With r2SCAN, we obtain for Ti<sub>2</sub>N<sub>2</sub>S (space group P-3m1, no. 164) a volume of the unit cell (Z = 1) of 60.50 Å³ and a volume per atom of 12.10 Å³. With r2SCAN, we obtain for GdPtAl<sub>2</sub> (space group Cmcm, no. 63) a unit-cell volume (16 atoms) of 310.6 Å³ and a volume per atom of 19.41 Å³. With r2SCAN, we obtain for luzonite AlGa<sub>3</sub>As<sub>4</sub> a unit cell volume of 182.3 Å³ and a number of formula units Z of 1. With r2SCAN, we obtain for BaCu2GeS4 (space group P3121) a cell volume of 519.1 Å³ and a number of formula units Z of 3.